r2SCAN meta-GGA gives MgPdGa6 (C2/m) a distance to the convex hull of 100 meV per atom, a cohesive energy of 2.99 eV per atom, a total DOS at the Fermi energy of 0.30 per eV per atom, an unrenormalised electronic heat capacity coefficient of 5.76 mJ/(mol K²) and a ρ of 6.40 g/cc.